Compound; Space group; Functional; Result
BaLaCu2Si2; P-3m1; r²SCAN; "plasma frequency 3.32 eV; rms Fermi velocity 5.42 ×10⁵ m/s; resistivity times mean free path 26.2 ×10⁻¹⁶ Ω m²; lowest plasma frequency 0.84 eV; highest plasma frequency 4.02 eV; resistivity times mean free path along best axis 18.1 ×10⁻¹⁶ Ω m²"
CaAu6; C2/c; r²SCAN; "plasma frequency 4.84 eV; rms Fermi velocity 7.55 ×10⁵ m/s; resistivity times mean free path 17.4 ×10⁻¹⁶ Ω m²; lowest plasma frequency 4.40 eV; highest plasma frequency 5.58 eV; resistivity times mean free path along best axis 13.9 ×10⁻¹⁶ Ω m²"
rhombohedral gallium chromium vanadium selenide (GaCr₃VSe₈); R3m; r²SCAN; "plasma frequency 0.55 eV; rms Fermi velocity 0.97 ×10⁵ m/s; resistivity times mean free path 179 ×10⁻¹⁶ Ω m²; lowest plasma frequency 0.53 eV; highest plasma frequency 0.58 eV; resistivity times mean free path along best axis 150 ×10⁻¹⁶ Ω m²"
Ca2LaCu9; R-3m; r²SCAN; "plasma frequency 3.61 eV; rms Fermi velocity 3.98 ×10⁵ m/s; resistivity times mean free path 16.8 ×10⁻¹⁶ Ω m²; lowest plasma frequency 3.43 eV; highest plasma frequency 3.97 eV; resistivity times mean free path along best axis 15.1 ×10⁻¹⁶ Ω m²"
orthorhombic intermetallic Zr₂Cu₂Sn; Cmmm; r²SCAN; "plasma frequency 3.98 eV; rms Fermi velocity 3.86 ×10⁵ m/s; resistivity times mean free path 12.8 ×10⁻¹⁶ Ω m²; lowest plasma frequency 3.30 eV; highest plasma frequency 4.83 eV; resistivity times mean free path along best axis 8.88 ×10⁻¹⁶ Ω m²"
monoclinic ytterbium tungsten carbide (Yb₂W₂C₃); C2/m; r²SCAN; "plasma frequency 2.41 eV; rms Fermi velocity 1.72 ×10⁵ m/s; resistivity times mean free path 22.3 ×10⁻¹⁶ Ω m²; lowest plasma frequency 1.81 eV; highest plasma frequency 3.11 eV; resistivity times mean free path along best axis 14.4 ×10⁻¹⁶ Ω m²"
monoclinic lanthanum nickel silicide (La₂Ni₃Si₂); C2/m; r²SCAN; "plasma frequency 3.75 eV; rms Fermi velocity 3.92 ×10⁵ m/s; resistivity times mean free path 14.5 ×10⁻¹⁶ Ω m²; lowest plasma frequency 2.75 eV; highest plasma frequency 5.05 eV; resistivity times mean free path along best axis 8.34 ×10⁻¹⁶ Ω m²"
orthorhombic lanthanum indium nitride (La₂InN); Cmcm; r²SCAN; "plasma frequency 3.14 eV; rms Fermi velocity 4.03 ×10⁵ m/s; resistivity times mean free path 21.1 ×10⁻¹⁶ Ω m²; lowest plasma frequency 1.89 eV; highest plasma frequency 3.88 eV; resistivity times mean free path along best axis 14.1 ×10⁻¹⁶ Ω m²"
cubic gold zinc germanide (AuZnGe); F4̄3m; r²SCAN; "plasma frequency 7.21 eV; rms Fermi velocity 11.7 ×10⁵ m/s; resistivity times mean free path 11.4 ×10⁻¹⁶ Ω m²"
rhombohedral intermetallic Mg₄Pt₃Ag; R3̄m; r²SCAN; "plasma frequency 6.70 eV; rms Fermi velocity 9.52 ×10⁵ m/s; resistivity times mean free path 10.7 ×10⁻¹⁶ Ω m²; lowest plasma frequency 6.63 eV; highest plasma frequency 6.74 eV; resistivity times mean free path along best axis 10.6 ×10⁻¹⁶ Ω m²"
Y6Ni2In; Immm; r²SCAN; "plasma frequency 1.58 eV; rms Fermi velocity 1.72 ×10⁵ m/s; resistivity times mean free path 37.7 ×10⁻¹⁶ Ω m²; lowest plasma frequency 1.42 eV; highest plasma frequency 1.78 eV; resistivity times mean free path along best axis 30.4 ×10⁻¹⁶ Ω m²"
cubic intermetallic ScMnRhPt; F4̄3m; r²SCAN; "plasma frequency 4.28 eV; rms Fermi velocity 5.34 ×10⁵ m/s; resistivity times mean free path 15.7 ×10⁻¹⁶ Ω m²; spin polarisation of current 42 %"